Computed values

monoclinic Ga$_2$O$_3$, $\mathrm{C_{O}}$–$\mathrm{Ga_{i}}$ complex | HSE (remark: C_O–Ga_i(+7) may not be converged; shallow levels aren't counted) | highest stable charge state 7 e